DFT results

Formula & Space group & Case & Functional & Remark & Result \\
\hline
Sc2InS & P63/mmc & - & r²SCAN, harmonic, at constant volume & - & r²SCAN-calculated harmonic lattice heat capacity C$_v$ at 298 K 90.8 J/(mol K) \\
CaIrPdGa2 & P4/nmm & - & DFT-r2SCAN & - & convex hull distance ΔE$_{hull}$ 1 meV/atom; cohesion energy 4.53 eV atom⁻¹; DOS at the Fermi level 0.36 per eV per atom; γ$_{band}$ 4.25 mJ/(mol K²); crystal density 8.65 g/cm^3; DFT+SOC formation energy -0.725 eV atom⁻¹ \\
TiAg2 & P6/mmm & - & DFT-r2SCAN & - & lowest Γ-point phonon frequency excluding acoustic modes (imaginary reported as negative) 25.27 1/cm; mean linear expansion coefficient α at 300 K 12.35 ppm/K; CTE perpendicular to c at 300 K 13.34 ppm/K; CTE ∥ c at 300 K 10.37 ppm/K; mode-averaged Grüneisen parameter at T = 300 K 1.884; heat capacity at constant pressure (300 K) 74.88 J/(mol K) \\
Al1 B6 Bi1 O18 Sr6 & #148 & - & harmonic phonons in HSE06 (as a correction to r²SCAN's) & - & S$_{vib}$ (298 K, HSE06) 621 J/(mol K); heat capacity at 298 K in the harmonic approximation (HSE06) 541 J/(mol K); first phononic band gap edge ratio ω$_{top}$/ω$_{bottom}$ from HSE06 (1 when there is no gap) 1.07; HSE06 hybrid-functional frequency of the top Gamma-point mode excluding the LO shift 1361 1/cm; HSE06 imaginary soft-mode frequency (most negative value, 0 if none) 0 1/cm; lowest zone-center optical phonon frequency (HSE06, imaginary shown as negative) 72 1/cm \\
NbAu & P4/mmm & (001)-plane biaxial strain: +1% & PBEsol+DMFT & - & Sommerfeld constant 4.664 mJ/(mol K²) \\
RbIn$_4$ & I4/mmm & - & ab initio molecular dynamics (r²SCAN, at a learned potential's melting point) & - & latent heat of fusion (AIMD) 70.0 kJ/mol; (V$_{liquid}$ − V$_{solid}$)/V$_{solid}$ at T$_m$ 11.6 %; solid-phase volume V$_s$ at the calculated T$_m$ (AIMD) 33.01 Å³/atom; melt density from ab initio molecular dynamics at the calculated melting temperature 4.91 g/cm^3; atom-averaged self-diffusivity of the melt at the predicted melting point from first-principles molecular dynamics 1.9 10⁻⁵ cm²/s; DFT-MD melt DOS(E$_F$) at the computed melting point 0.47 per eV and atom \\
MgHf$_2$Ti$_2$ & Cmmm & - & DFT-r2SCAN & - & convex hull distance ΔE$_{hull}$ 79 meV/atom; cohesion energy 4.69 eV atom⁻¹; DOS at the Fermi level 0.87 per eV per atom; γ$_{band}$ 10.20 mJ/(mol K²); crystal density 7.87 g/cm^3; DFT+SOC formation energy 0.065 eV atom⁻¹ \\
GaAlTe$_3$ & R32 & - & PET-OMAD-S (machine-learned potential) & - & lowest Γ-point phonon frequency excluding acoustic modes (imaginary reported as negative) 41.66 1/cm; mean linear expansion coefficient α at 300 K 13.11 ppm/K; mode-averaged Grüneisen parameter at T = 300 K 1.476; heat capacity at constant pressure (300 K) 122.25 J/(mol K); S_298.15 210.20 J/(mol K) \\
MgTi$_5$ & Cm & - & DFT-r2SCAN & - & convex hull distance ΔE$_{hull}$ 96 meV/atom; cohesion energy 4.09 eV atom⁻¹; DOS at the Fermi level 0.90 per eV per atom; γ$_{band}$ 12.78 mJ/(mol K²); crystal density 4.05 g/cm^3 \\
Ca$_2$TaNbO$_4$F$_2$ & Pma2 & - & r²SCAN, harmonic & - & first phonon band gap edge ratio from r2SCAN (upper/lower, 1 when there is no gap) 1; zero-point energy (r2SCAN) 63.2 meV/atom; r2SCAN vibrational entropy at 298 K 183 J/(mol K) \\
non-crystalline Hf$_{30.4}$Al$_{9.6}$O$_{30}$N$_{30}$ & - & - & r²SCAN+rVV10 & a learned potential made the glass & S$_{vib}$ at T = 300 K 2.29 k_B per atom; zero-point energy (ZPE) 72.7 meV/atom \\
PdNi6Ge4 & P3m1 & - & PBEsol+DMFT & - & Sommerfeld constant 23.05 mJ/(mol K²) \\
K$_4$Cu$_2$SbAs & Amm2 & - & r²SCAN+rVV10 & - & heat capacity C$_v$ at 50 K 100.0 J/(mol K); heat capacity C$_v$ at 100 K 158.4 J/(mol K); heat capacity C$_v$ at 200 K 187.2 J/(mol K); heat capacity C$_v$ at 298 K 193.6 J/(mol K); heat capacity C$_v$ at 600 K 198.4 J/(mol K); heat capacity C$_v$ at 1000 K 199.2 J/(mol K) \\
ScGa$_2$Ge & P4/mmm & - & DFT-r2SCAN & - & convex hull distance ΔE$_{hull}$ 61 meV/atom; cohesion energy 3.83 eV atom⁻¹; DOS at the Fermi level 0.36 per eV per atom; γ$_{band}$ 3.36 mJ/(mol K²); crystal density 6.15 g/cm^3 \\
La$_2$Pt$_4$CuAs$_3$ & P$\bar{4}$m2 & - & DFT-r2SCAN & - & convex hull distance ΔE$_{hull}$ 76 meV/atom; cohesion energy 5.27 eV atom⁻¹; DOS at the Fermi level 0.43 per eV per atom; γ$_{band}$ 10.2 mJ/(mol K²); crystal density 11.59 g/cm^3; DFT+SOC formation energy -0.940 eV atom⁻¹ \\
CrAl$_3$ & I4/mmm & - & DFT-r2SCAN & - & convex hull distance ΔE$_{hull}$ 0.0 meV/atom; cohesion energy 3.77 eV atom⁻¹; DOS at the Fermi level 0.27 per eV per atom; γ$_{band}$ 2.56 mJ/(mol K²); crystal density 3.75 g/cm^3 \\